First-principles data

r²SCAN+rVV10 run on C:H glass (89 at.% C and 11 at.% H, mass density 2.505 g cm⁻³) (remark: a learned potential made the glass) finished: pressure = 5.1 GPa